crystal  symmetry  method  result
CaAl2O4  Cmcm  PBEsol  conventional cell volume (Z = 4) 265.6 Å³
TiNbMo2S8  P-6m2  rev-vdW-DF2  cell volume (Z = 1) 221.2 Å³
SiSn  P3m1  PBEsol  cell volume 268.7 Å³; number of formula units Z 5
tetragonal SrHg2Mg2  I4/mmm, No. 139  PBEsol  conventional cell volume 257.9 Å³; number of atoms in the cell 10